Calculated properties

| Compound | Symmetry | Method | Computed band gap [eV] |
|---|---|---|---|
| Ba₄NbAs₄ (barium niobium arsenide) | #137 | r²SCAN+rVV10 | 0.00 |